VTlCs2Se4 (#121) (0.5 GPa) was studied in GGA-PBEsol, where its lowest optical phonon frequency at Γ (imaginary shown as negative) equals 32.93 cm⁻¹, its average high-frequency dielectric constant equals 6.208 and its directionally averaged long-wavelength refractive index equals 2.492.
CCl3F3Si (C2/m) was studied in PET-MAD-S 1.6+D3(BJ) (machine-learned potential), where its lowest optical phonon frequency at Γ (imaginary shown as negative) equals 22.76 cm⁻¹.
Within GGA-PBEsol, GaInNi4Ti2 (#123) is found to have a lowest optical phonon frequency at Γ (imaginary shown as negative) of 78.77 cm⁻¹.
Rb2GeF2Cl4 (I4/mmm) was studied in SevenNet-l3i5 (machine-learned potential), where its lowest optical phonon frequency at Γ (imaginary shown as negative) equals -26.79 cm⁻¹.
half-Heusler PdZrGe was studied in SevenNet-0+D3(BJ) (machine-learned potential), where its lowest optical phonon frequency at Γ (imaginary shown as negative) equals 168.7 cm⁻¹.
VTa5 (#65) (+2.25% biaxial (010) strain at constant perpendicular cell length) was studied in HSE, where its lowest optical phonon frequency at Γ (imaginary shown as negative) equals 65.70 cm⁻¹.
Ru3Ta (#194) was studied in r²SCAN, where its lowest optical phonon frequency at Γ (imaginary shown as negative) equals 45.27 cm⁻¹.
Within HSE, GaCuPdIr (#216) is found to have a lowest optical phonon frequency at Γ (imaginary shown as negative) of 151.6 cm⁻¹.
Pt3Mo (#59) was studied in GGA-PBEsol, where its lowest optical phonon frequency at Γ (imaginary shown as negative) equals 90.09 cm⁻¹.
Cd3ZnSe3Te (Cm) (-1.5% uniaxial strain along [100]) was studied in GGA-PBEsol, where its lowest optical phonon frequency at Γ (imaginary shown as negative) equals 27.86 cm⁻¹.
RaCaSe2 (R-3m) (on the lattice of RaPbSe2) was studied in HSE, where its lowest optical phonon frequency at Γ (imaginary shown as negative) equals 72.78 cm⁻¹.
Sr4Sc4In3Ga (I4mm) was studied in HSE, where its lowest optical phonon frequency at Γ (imaginary shown as negative) equals 62.17 cm⁻¹.
Within GGA-PBEsol, SrAuCuSi2 (I-4m2) is found to have a lowest optical phonon frequency at Γ (imaginary shown as negative) of 71.22 cm⁻¹.
Within GGA-PBEsol, Sc2AlN3 (I4/mmm) (+2.25% uniaxial strain along [001]) (remark: doubtful: two programs disagree under PBEsol) is found to have a lowest optical phonon frequency at Γ (imaginary shown as negative) of 161.1 cm⁻¹.
NiIr4W5 (#123) was studied in PET-OMat-S (machine-learned potential), where its lowest optical phonon frequency at Γ (imaginary shown as negative) equals 49.63 cm⁻¹.
Within vdW-DF-cx, PbPtYLi (#216) is found to have a lowest optical phonon frequency at Γ (imaginary shown as negative) of 108.7 cm⁻¹.